Q: What does r²SCAN+rVV10 give for Ga4Ba7Sb9 (001) (#59) (top layer Sb, then Ba, Ba2Sb4, 2 Ga and 2 Ga)?
A: The Δz of surface Sb (positive away from the slab center) is -0.38 angstrom.

Q: What does DFT (r2SCAN) give for B19 AuTi martensite (100) (top layer AuTi, then AuTi)?
A: The Δz of surface Ti (positive away from the slab center) is -0.09 angstrom and the Δz of surface Au (positive away from the slab center) is 0.02 angstrom.

Q: What does DFT (r2SCAN) give for the (001) surface of La6N3SeS2 (C2/m) (ending in half a plane of Se over La)?
A: The Δz of surface Se (positive away from the slab center) is 0.10 angstrom.

Task: estimate the DFT (r2SCAN) result for Ir (10-10) (#194) (top layer Ir, then 2 Ir).
Answer: Δz of surface Ir (positive away from the slab center) -0.16 angstrom

Task: estimate the DFT (r2SCAN) result for MnNdPO (102) (#129) (top layer MnO, then P).
Answer: Δz of surface Mn (positive away from the slab center) -0.14 angstrom and Δz of surface O (positive away from the slab center) -0.01 angstrom

Q: What does DFT (r2SCAN) give for Pt3Sc2Si2 (201) (#55) (top layer Si, then Sc)?
A: The Δz of surface Si (positive away from the slab center) is -0.01 angstrom.

Task: estimate the r²SCAN+rVV10 result for SmKS2 (10-14) (#166) (top layer S, then KSm).
Answer: Δz of surface S (positive away from the slab center) -0.01 angstrom

Q: What does DFT (r2SCAN) give for InAuTi (100) (#216) (top layer a half-occupied layer of Au, then TiIn)?
A: The Δz of surface Au (positive away from the slab center) is -0.31 angstrom.

Task: estimate the DFT (r2SCAN) result for the (010) surface of La2Rh2Ga (Cmce) (ending in La over Rh).
Answer: Δz of surface La (positive away from the slab center) 0.10 angstrom

Q: What does DFT (r2SCAN) give for AlGa2Co (010) (#63) (top layer Al, then 2 Ga)?
A: The Δz of surface Al (positive away from the slab center) is -0.29 angstrom.

Task: estimate the DFT (r2SCAN) result for Al9Rh2 (111) (#14) (top layer Al, then Al and 2 Al).
Answer: Δz of surface Al (positive away from the slab center) -0.03 angstrom

Task: estimate the DFT (r2SCAN) result for the (01-14) surface of TlAl(SO4)2 (P-3m1) (ending in 2 O over O).
Answer: Δz of surface O (positive away from the slab center) 0.52 angstrom